1. PtRh3CuAl3 (P4mm, #99): PET-OMat-S (machine-learned potential) volume of the unit cell (Z = 1) 108.8 Å³
2. silver (Pnnm, #58): GGA-PBEsol volume of the unit cell 436.8 Å³, number of atoms in the cell 26, volume per atom 16.80 Å³
3. Zr3VSe8 (R-3m, #166): rVV10 volume of the unit cell (hexagonal axes) 916.4 Å³, number of atoms in the cell 36, volume per atom 25.45 Å³
4. magnesium aluminate (P21/m, #11): r2SCAN meta-GGA volume of the unit cell (Z = 2) 132.3 Å³
5. Li2Al5F (I-4m2, #119): r2SCAN meta-GGA volume of the unit cell 238.4 Å³, number of formula units Z 2
6. Sn3SeTeS (C2, #5): HISS (remark: doubtful: the cells may differ in a second way, such as a distortion that only some of them made, so their differences needn't come from the stated change) volume of the unit cell (12 atoms) 342.8 Å³
7. lanthanum disilicate (C2/m, #12): GGA-PBEsol volume of the unit cell 322.3 Å³, number of atoms in the cell 22, volume per atom 14.65 Å³
8. CuSiAsSe (R3m, #160): HSE06 hybrid DFT volume of the unit cell (hexagonal axes) 250.1 Å³, number of formula units Z 3
9. copper manganite (Imma, #74): r²SCAN+U volume of the unit cell 294.6 Å³, number of atoms in the cell 28
10. Zr6ZnBi2 (P-62m, #189): GGA-PBEsol volume of the unit cell (Z = 1) 198.4 Å³, volume per atom 22.04 Å³
11. CsAuICl (Cm): WC volume of the unit cell 445.2 Å³, number of formula units Z 2
12. Cr4Sn (I4/m, #87): OFR2 volume of the unit cell (10 atoms) 127.5 Å³
13. Al4Pb (I4/m): MACE-MPA-0 (machine-learned potential) volume of the unit cell (10 atoms) 201.7 Å³, volume per atom 20.17 Å³
14. C15 LaRu2 (Fd-3m): HSE06+D3 volume of the unit cell (Z = 8) 425.8 Å³, volume per atom 17.74 Å³
15. Ca2ThAl6 (P6/mmm, #191): r2SCAN meta-GGA volume of the unit cell 205.3 Å³, number of formula units Z 1
16. infinite-layer SrCuO2 (P4/mmm, #123): r²SCAN+U volume of the unit cell 52.84 Å³, number of formula units Z 1, volume per atom 13.21 Å³
17. TaTiVSi6 (Fmm2, #42): GGA-PBEsol volume of the unit cell 491.9 Å³, number of atoms in the cell 36
18. Mg3WO6 (R3, #146): r2SCAN meta-GGA volume of the unit cell (hexagonal axes, Z = 3) 315.0 Å³
19. Rb2RuF6 (P-3m1, #164): r2SCAN meta-GGA volume of the unit cell 145.7 Å³, number of atoms in the cell 9
20. AgScS2 (R-3m, #166): HSE06 hybrid DFT volume of the unit cell (hexagonal axes, Z = 3) 234.8 Å³, volume per atom 19.57 Å³
21. Rb4F3Br (Pmmm, #47): GGA-PBEsol volume of the unit cell (8 atoms) 217.4 Å³, volume per atom 27.17 Å³
22. V6RhNi (Pm-3, #200): r2SCAN meta-GGA volume of the unit cell (8 atoms) 103.4 Å³
23. NbMoSSe3 (P3m1, #156): PBE+D3(BJ) volume of the unit cell 118.3 Å³, number of formula units Z 1, volume per atom 19.71 Å³
24. Ag12Sn2BiAs (I4/mmm, #139): MACE-MPA-0 (machine-learned potential) volume of the unit cell 629.4 Å³, number of formula units Z 2